Calculated properties

(001) perovskite strontium hafnium sulfide surface (space group Pnma, No. 62), terminated by 2 S, with S beneath by r2SCAN -> filled surface states above valence top 0.10 eV, tensile surface stress averaged over directions 0.5 N/m
C16H12CdN2O8 (space group P2/c) by r²SCAN+rVV10 -> field gradient Vzz (N) -1.95 ×10²¹ V/m², field gradient's asymmetry (N) 0.18, quadrupole coupling size (N) 0.961 MHz, highest NQR line (N) 0.765 MHz, field gradient Vzz (Cd) 6.83 ×10²¹ V/m², field gradient's asymmetry (Cd) 0.06
cubic Ba4ZnNb3O12 (space group Im-3m, No. 229) by r2SCAN -> mean spins with what they induce (Nb) 0.31 μB
triclinic MgW4O12 (space group P1, No. 1) by r²SCAN+U and HSE06 (remark: signs depend on the cell's orientation) -> piezoelectric stress coefficient (e11) -0.30 C/m², piezoelectric stress coefficient (e12) 0.18 C/m², piezoelectric stress coefficient (e13) 0.42 C/m², piezoelectric stress coefficient (e14) 0.32 C/m², piezoelectric stress coefficient (e15) -0.13 C/m², piezoelectric stress coefficient (e16) -2.48 C/m²
monoclinic AcP2O6Cl (space group C2/c, No. 15) by r2SCAN -> volume 14.8 Å³ per atom
tetragonal PdCrGeO6 (space group P4_2nm, No. 102) by r2SCAN -> quadrupole coupling size (Ge) 11.3 MHz, highest NQR line (Ge) 1.73 MHz
rhombohedral Y3Rh8Sn (space group R3m, No. 160) by r2SCAN -> electrons per atom (filled shells, Sn 5p) 2.5, band centre from the Fermi level (filled shells, Sn 5p) -3.79 eV
tetragonal CaHf2Ir2 (space group I4/mmm, No. 139) by r²SCAN-L -> volume 22.1 Å³ per atom
La2RuAgC (space group P4/mmm) by SevenNet-0 (machine-learned potential) (remark: without LO-TO splitting) -> top optical phonon 629 cm⁻¹
Ba3CaBi2O9 (space group Immm) by r2SCAN -> electrons per atom (filled shells, O 2p) 5.2, band centre from the valence band top (filled shells, O 2p) -1.53 eV
trigonal LaFeN2 (space group P3_121, No. 152) by r2SCAN -> gap slope with pressure -14.7 meV/GPa, computed gap slope with log volume 2.00 eV, computed least direct gap slope with log volume 2.39 eV, log moment slope with log volume 0.64, hydrostatic bulk modulus 136 GPa
hexagonal InTaSe2 (space group P-6m2, No. 187) by r2SCAN -> plasma frequency 2.45 eV, rms Fermi velocity 3.84 ×10⁵ m/s, resistivity times mean free path 33.2 ×10⁻¹⁶ Ω m², lowest plasma frequency 2.33 eV, highest plasma frequency 2.52 eV, resistivity times mean free path along best axis 29.3 ×10⁻¹⁶ Ω m²